First-principles data

Cd2SnSiAs4 [I-4], (100) surface, 9.0 Å film by DFT-PBEsol -> computed energy band gap 0.56 eV
Zn₂Au₄Zr₃ [C2/m, No. 12] by DFT (r2SCAN) -> Bader partial charge averaged over Zr sites 1.44 e, Bader partial charge averaged over Au sites -1.12 e, Bader partial charge averaged over Zn sites 0.08 e
GaAlAg₂O₄ [P-3m1, No. 164], superlattice with 3/3 periodicity by DFT-PBEsol -> electron band mass 0.56 m₀
In₂O₃-SiO₂-WO₃ glass (33.3 mol% In₂O₃ and 26.7 mol% WO₃, balance SiO₂) by r2SCAN+rVV10 (remark: a learned potential made the glass) -> average Z*(In) 3.39 e, average Z*(O) -1.90 e, average Z*(Si) 3.33 e, average Z*(W) 4.92 e
trigonal Te [P3₁21, No. 152], lattice vacancy (VTe) by DD-RSH-CAM -> (0/−) CTL above the VBM 0.04 eV, (0/−) CTL below the CBM 0.41 eV, (−/2−) CTL above the VBM 0.23 eV, (−/2−) CTL below the CBM 0.22 eV
Ba2BiV2O7(PO4) [P21/c], (100) surface by DFT (r2SCAN) (remark: perhaps lowered by a distortion) -> surface formation energy 0.51 J/m²
Ni4Zn3Ga [Pmma] by DFT (r2SCAN) -> cell volume per atom 11.7 Å3/atom
Si₂N₂O [Cmc2₁, No. 36], P-P pair (PSi–PSi) by DFT (r2SCAN) (remark: some electrons of P_Si–P_Si(-4) may be the host's own; P_Si–P_Si(-4) may not be converged) -> (2−/4−) CTL above the VBM 5.60 eV
SnNi₈La₃ [R3m, No. 160] by DFT (r2SCAN) -> slope of ln(magnetic moment) vs. ln(volume) 4.55, B 114 GPa
W₂CuErO₈ [P-1, No. 2] by DFT (r2SCAN) (remark: 4f levels left out) -> computed minimum direct band gap 1.48 eV, computed Eg^SOC 1.25 eV, computed direct band gap with SOC 1.43 eV
Mg5AuGa2 [Pbam] by DFT (r2SCAN) -> 400–700 nm absorption cross section per volume of a sphere in water in the small-particle limit 8.3 μm²/μm³, 700–1350 nm absorption cross section per volume of a sphere in water in the small-particle limit 2.2 μm²/μm³
SrCoS₂O₈ [R-3, No. 148] by r2SCAN+U -> Curie temperature (Tc) 0.79 K, mean-field ordering temperature 1.4 K, Weiss constant θ 1.4 K, magnon band width 0.36 meV, spin-wave stiffness 0.48 meV Å², micromagnetic exchange constant 0.00 pJ/m
BeCdS₂ [I-42d, No. 122], S self-interstitial (Sᵢ), at the defect's most favorable μ limit by r2SCAN with HSE06 band edges -> formation energy at the VBM for charge state +2 1.15 eV, formation energy at the VBM for charge state +1 1.45 eV, formation energy at the VBM for charge state 0 2.19 eV, formation energy at the VBM for charge state -2 8.56 eV
LaSr₈Ba₇O₁₆ [R-3m, No. 166] by r2SCAN0 -> crystal density 5.73 g cm⁻³, E_hull (compound itself excluded from the hull) 49 meV per atom
gamma-Ti3O5 [C2/c] by DFT (r2SCAN) -> net spin moment 0.25 μB per atom
AlScAg₂Te₄ [I-4, No. 82], absolute temperature 300 K by r2SCAN+rVV10 -> 50% quantile of the κL-weighted phonon frequency distribution 18 cm-1, 90% quantile of the κL-weighted phonon frequency distribution 77 cm-1
InSnRbCl₆ [P312, No. 149] by r2SCAN+D3(BJ)+SOC -> electron band mass 1.16 m₀
S₆₅Te₂₇Ge₈ glass by r2SCAN+rVV10 (remark: a learned potential made the glass; this method failed its lab check; its conductivities tend to be low) -> AF thermal conductivity at 100 K 0.126 W m-1 K-1, AF thermal conductivity at 150 K 0.133 W m-1 K-1, AF thermal conductivity at 200 K 0.136 W m-1 K-1, AF thermal conductivity at 250 K 0.138 W m-1 K-1, AF thermal conductivity at 400 K 0.140 W m-1 K-1, AF thermal conductivity at 500 K 0.141 W m-1 K-1
MnNi2Ir [I-4m2] by DFT (r2SCAN) -> reflectance dip wavelength 690 nm, reflectance R(λ_dip) 61 %
Nb3Mn2Ga3 [Immm] by r2SCAN with spin–orbit coupling -> MAE per unit volume 0.46 MJ/m³, E_MAE 0.18 meV per magnetic atom
AlIn₂AuBa [I4mm, No. 107] by DFT (r2SCAN) -> interband part of Im ε(ω) at a photon energy of 3 eV 14, interband part of Im ε(ω) at a photon energy of 5 eV 4.7
CoDy₅Sb₂ [Pnma, No. 62] by r2SCAN+rVV10 -> ΔHf -0.81 eV atom⁻¹
Cs2SrCuBr6 [P4/mmm] by hybrid DFT (HSE06) -> computed minimum direct band gap 0.71 eV
film of Ag(111) [Fm-3m] on MoTe₂(0001) [P6₃/mmc] by r2SCAN+rVV10 (remark: this method failed a lab check: work of separation) -> work of separation 0.834 J/m²